Q: What does r2SCAN+rVV10 with HSE06 band edges give for α-Cr2O3(0001)/trigonal SrGeTeO6(0001)?
A: The hole barrier from the film into the substrate is 2.33 eV and the electron barrier from the substrate into the film is 1.62 eV.

Task: estimate the HSE06 result for NiCu2 (space group I4/mmm) (-2.4% uniaxial strain along [110], other dimensions held) (remark: without LO-TO splitting).
Answer: top zone-centre optical mode 254 cm-1

Q: What does r2SCAN give for monoclinic LaMoO4F (space group #12)?
A: The average frequency weighted by the La partial VDOS is 134 cm-1, the average frequency weighted by the Mo partial VDOS is 300 cm-1, the average frequency weighted by the O partial VDOS is 412 cm-1 and the average frequency weighted by the F partial VDOS is 231 cm-1.

Task: estimate the r2SCAN result for orthorhombic Y2PdPtIn4 (space group #38).
Answer: bulk elastic modulus 96 GPa

Task: estimate the r2SCAN+rVV10 result for bcc W(110) on an orthorhombic BaB2Se6(001) substrate (remark: this method failed a lab check: work of separation).
Answer: work of separation 2.30 J/m2

Task: estimate the a photodiode's simulation (drift-diffusion, with HSE06's gap and AMSET on r2SCAN's bands) result for Na5BiO5 (space group C2/m).
Answer: photodiode 3 dB bandwidth 3.16 GHz, efficiency-bandwidth product 3.16 GHz, saturation photocurrent per unit area 217.0 A/cm² and QE at 193 nm 100 %

Q: What does HSE06 give for neutral Ru on the Hf site in trigonal Sc2HfRu3 (space group #164) (36-atom cell, μi = μi(pure element)) (remark: doubtful: it includes the strain energy of another functional's geometry)?
A: The defect formation enthalpy ΔHf is 2.87 eV.

Task: estimate the HSE06 result for neutral Ru on the Al site (site 1 of 2) in tetragonal TiRu5Al4 (space group #123) (40-atom cell, μi = μi(pure element)) (remark: doubtful: it includes the strain energy of another functional's geometry).
Answer: defect formation enthalpy ΔHf 2.20 eV

Q: What does HSE06 give for a missing Ti atom in cubic SrTiO3 (space group #221) (remark: The perfect crystal gains by a distortion that a defect or a carrier set off in another calculation, so it is probably unstable at 0 K, and these numbers are for the undistorted form)?
A: The (2+/+) defect level above the top of the valence band is 0.99 eV, the (2+/+) defect level below the bottom of the conduction band is 2.35 eV, the (+/0) defect level above the top of the valence band is 1.03 eV, the (+/0) defect level below the bottom of the conduction band is 2.31 eV, the (0/4-) defect level above the top of the valence band is 1.16 eV and the (0/4-) defect level below the bottom of the conduction band is 2.17 eV.

Task: estimate the r2SCAN result for CaCu6Al5 (space group Fddd).
Answer: D(EF) 0.22 per eV per atom

Q: What does r2SCAN+rVV10 give for orthorhombic Be2Te7Cl6 (space group #58)?
A: The effective electron mass in the a direction is 0.60 m₀, the effective electron mass in the c direction is 5.5 m₀ and the effective electron mass in the b direction is 18 m₀.

Task: estimate the PBEsol result for monoclinic ordered Cd0.4Hg0.6S0.4Se0.6 (space group #8) (-2.4% (100) biaxial strain).
Answer: E(ε) − E(0) 7.251 meV atom⁻¹ and mean biaxial stress (tension positive) -1.705 GPa